DFT results

When the Vac_Sc[0] defect in monoclinic Sc5Se6 in C2/m, no. 12 (Sc-rich environment, lattice site 4h, frac. coords 0 0.16 0.5) is calculated with r2SCAN, the energy of formation with atoms fixed at their unrelaxed positions is 1.58 eV and the net moment change is 0.0 Bohr magnetons. When a neutral Ru vacancy in Ru7B3 in P63mc (site 6c at 0.46 0.54 0.5, Ru-rich) is calculated with r2SCAN, the energy of formation with atoms fixed at their unrelaxed positions is 1.76 eV and the net moment change is 0.0 Bohr magnetons. When a neutral Yb vacancy in YbHgSn in P63mc (Yb-rich) is calculated with r2SCAN, the energy of formation with atoms fixed at their unrelaxed positions is 1.83 eV and the net moment change is 0.0 Bohr magnetons. We ran r²SCAN+rVV10 on a neutral O vacancy in Sr6Bi3O2 in I4/mmm (O-rich) and found that its energy of formation with atoms fixed at their unrelaxed positions is 5.57 eV.